## Ti3VCo4(110) surface (P4/mmm), 10.4 Å thin film
r²SCAN results
remark: doubtful
total magnetic moment per atom: 0.32 μB/atom

## Sc3AuZn (Cmcm)
r²SCAN results
total magnetic moment per atom: 0.00 μB/atom

## LiOsO4 (I-4m2)
r²SCAN results
remark: the magnetic order is undecided
total magnetic moment per atom: 0.00 μB/atom

## CsLi2NdAs2 (P-3m1)
vdW-DF-cx results
remark: 4f moments left out
total magnetic moment per atom: 0.00 μB/atom

## GeRu2O6 (P-31m)
SCAN results
remark: doubtful: the run may have ended in a false, metastable or unconverged electronic or spin state
total magnetic moment per atom: 0.00 μB/atom

## Ca2ZnO3 (P-3m1)
r²SCAN results
total magnetic moment per atom: 0.00 μB/atom

## Li2CeYSe4 (P2/m)
r²SCAN results
total magnetic moment per atom: 0.12 μB/atom

## Tl6ReCl12 (R-3)
r2SCAN+rVV10 results
total magnetic moment per atom: 0.05 μB/atom

## Na7SrMgPd (P4mm)
r²SCAN results
total magnetic moment per atom: 0.00 μB/atom

## IrSF (C2/m)
r2SCAN+rVV10 results
total magnetic moment per atom: 0.00 μB/atom

## La7Fe2Zn (P4/mbm)
r²SCAN results
total magnetic moment per atom: 0.00 μB/atom

## Ba27O26(O2) (I4/mmm)
r²SCAN results
total magnetic moment per atom: 0.00 μB/atom

## SrMoMnP2 (I-4m2)
r²SCAN results
total magnetic moment per atom: 0.63 μB/atom

## Co3Be2B (Cmcm)
r²SCAN results
remark: the magnetic order is undecided
total magnetic moment per atom: 0.39 μB/atom

## AlW2MoO8 (P2/c)
r2SCAN+U results
total magnetic moment per atom: 0.00 μB/atom

## ZrTi2Bi (P4_2/mmc)
r²SCAN results
total magnetic moment per atom: 0.00 μB/atom

## In4C (P21/m)
r²SCAN results
total magnetic moment per atom: 0.00 μB/atom

## PbOsO4 (Cmcm)
r²SCAN results
total magnetic moment per atom: 0.00 μB/atom

## Ce2Ir5B4 (Fmmm)
r²SCAN results
total magnetic moment per atom: 0.19 μB/atom

## CaMgNi4 (F-43m)
r²SCAN results
total magnetic moment per atom: 0.23 μB/atom

## La2RuAlO6 (R-3), (11-20) surface, 5.5 Å film
HSE06 results
total magnetic moment per atom: 0.30 μB/atom

## RbBiCu2F8 (I422)
r²SCAN results
total magnetic moment per atom: 0.00 μB/atom

## Mn6Ga2C (P4/mmm)
r²SCAN results
total magnetic moment per atom: 0.55 μB/atom

## MoO(PO4) (Cc)
r2SCAN+U results
total magnetic moment per atom: 0.00 μB/atom

## HfTaWB2 (P4_2/mnm)
r²SCAN results
total magnetic moment per atom: 0.00 μB/atom

## MnSi4 (I4/mmm)
GGA-PBEsol results
total magnetic moment per atom: 0.07 μB/atom

## SnVGe2 (Pmc2_1), cell parameters taken from SnSiGe2
r²SCAN results
total magnetic moment per atom: 0.40 μB/atom

## FeRh4AuGa2 (P4/mmm), +3% biaxial strain in the (001) plane
r²SCAN results
total magnetic moment per atom: 0.63 μB/atom

## MnPtBi2O8 (Cmmm)
optPBE-vdW results
total magnetic moment per atom: 0.24 μB/atom

## EuAgSeF (P4/nmm)
r²SCAN results
total magnetic moment per atom: 1.75 μB/atom

## Cu2YMnSe4 (I-42m)
LDA results
total magnetic moment per atom: 0.50 μB/atom

## V9Fe4B2 (Cmmm)
r²SCAN results
total magnetic moment per atom: 0.00 μB/atom